Simulation summary

Crystal, Symmetry, System, Theory, Photon energy ħω_max at the maximum of the defect emission band [eV], Classical energy barrier to non-radiative capture at the defect [eV]
LiNb3O8, "P21/c, no. 14", N atom occupying an O lattice site, "r²SCAN, against HSE06's band edges", 1.50, 0.49